Computed values

Formula	Symmetry	Method	Result
BiYTe	P4/nmm, no. 129	rev-vdW-DF2	magnetization M 0.00 μB per atom
BeHgRb2F6	Fm-3m, no. 225	DFT-r2SCAN	E_form -2.65 eV atom⁻¹